ordered HgTe₀.₂₅S₀.₇₅ in Pmn2₁
functional: r2SCAN+rVV10
states at the Fermi level: 0.004 per eV per atom

Ti4V3Mo4 in C2/m
functional: r²SCAN
states at the Fermi level: 0.93 per eV per atom

In-Sn-Bi compound In₅Sn₂Bi₄ in P2/m
functional: r2SCAN+rVV10
states at the Fermi level: 0.38 per eV per atom

Y3AgAl3 in C2/m
functional: r²SCAN
states at the Fermi level: 0.60 per eV per atom

Hf₂CP in P6₃/mmc
functional: r²SCAN
states at the Fermi level: 0.37 per eV per atom

Ca-Cu-In compound CaCu₂In₅ in Immm
functional: r²SCAN
states at the Fermi level: 0.26 per eV per atom

Pd8Zn2S in Immm
functional: r²SCAN
states at the Fermi level: 0.37 per eV per atom

Ni-Pd-Pt compound Ni₂Pd₃Pt in C2/m
functional: r²SCAN
states at the Fermi level: 0.77 per eV per atom

Ca-Mg-Sn compound CaMg₃Sn₂ in C2/m
functional: r²SCAN
states at the Fermi level: 0.34 per eV per atom

Ta-Fe-Rh compound Ta₂FeRh in P4/mmm
functional: r²SCAN
states at the Fermi level: 1.01 per eV per atom

Mg-Rh-Sn compound MgRh₂Sn in Fm3̄m
functional: r²SCAN
states at the Fermi level: 0.40 per eV per atom

Y-Sc-Ir-Ga compound YScIr₂Ga₄ in Amm2
functional: r²SCAN
states at the Fermi level: 0.58 per eV per atom

Mg-Cu-Au compound MgCu₄Au in F4̄3m
functional: r²SCAN
states at the Fermi level: 0.32 per eV per atom

Nb-Rh-Ga compound Nb₄Rh₅Ga in Pmmm
functional: r²SCAN
states at the Fermi level: 0.70 per eV per atom

magnesium zinc gallium germanide (Mg₃ZnGa₃Ge₂) in P6̄2m
functional: r²SCAN
states at the Fermi level: 0.29 per eV per atom

Ca6Pd5Au in Immm
functional: r²SCAN
states at the Fermi level: 0.25 per eV per atom

Ca-La-Zn compound CaLa₂Zn in P4/mmm
functional: r²SCAN
states at the Fermi level: 1.03 per eV per atom

Pd₈As₂S in C2/m
functional: r²SCAN
states at the Fermi level: 0.50 per eV per atom

strontium palladium indium germanide (Sr₃PdIn₃Ge₂) in P6̄2m
functional: r²SCAN
states at the Fermi level: 0.39 per eV per atom

Zr-Cu-Al compound Zr₂CuAl₄ in Cmcm
functional: r²SCAN
states at the Fermi level: 0.46 per eV per atom

Ir-Pt compound IrPt₇ in Fm3̄m
functional: r²SCAN
states at the Fermi level: 1.80 per eV per atom

Re-Ga compound ReGa₃ in P4₂/mnm
functional: r²SCAN
states at the Fermi level: 0.53 per eV per atom

strontium zinc antimonide (SrZn₃Sb₃) in P6₃/m
functional: r2SCAN+rVV10
states at the Fermi level: 0.35 per eV per atom

Y₄IrSeS₂ in P2/m
functional: r²SCAN
states at the Fermi level: 0.66 per eV per atom